Computed values

Bi24IrTe23Se24 [Cm, no. 8] by r²SCAN+rVV10 -> cell volume (Z = 2) 4579 Å³